- RbLiSO (P3m1): r2SCAN unit cell volume 182.4 Å³, number of atoms in the cell 8, volume per atom 22.80 Å³
- CsNa2TaSe4 (I-42m): PBEsol unit cell volume (Z = 2) 517.0 Å³, volume per atom 32.31 Å³
- CuAl (Pmmn): EAM (force field) (remark: doubtful: it relaxed to a cell whose proportions differ from the given one's by over 8%) volume of the conventional unit cell 58.09 Å³, number of atoms in the cell 4
- TaNbWAg3 (Pm): PET-OMat-S (machine-learned potential) cell volume V (Z = 1) 103.8 Å³
- Ta5WMn4 (P4/mmm): PBEsol cell volume V (Z = 1) 145.1 Å³
- Li4O (P6/mmm): r2SCAN volume of the unit cell 67.30 Å³, number of formula units Z 1
- ScSbO4 (P2/c): r2SCAN conventional cell volume 139.9 Å³, number of formula units Z 2, volume per atom 11.66 Å³
- In3Ga3Sb2As4 (Cm): PET-MAD-S 1.6 (machine-learned potential) unit-cell volume (24 atoms) 660.1 Å³
- HfTi3N4 (R-3m): PBEsol cell volume V (hexagonal axes) 236.2 Å³, number of formula units Z 3
- PaBr4 (I41/amd): r2SCAN volume of the conventional unit cell (Z = 4) 643.4 Å³, volume per atom 32.17 Å³
- InCu2 (P-3m1): PBEsol conventional cell volume 45.98 Å³, number of formula units Z 1, volume per atom 15.33 Å³
- TaIrRhZn (I-4m2): OFR2 cell volume V (8 atoms) 116.3 Å³, volume per atom 14.54 Å³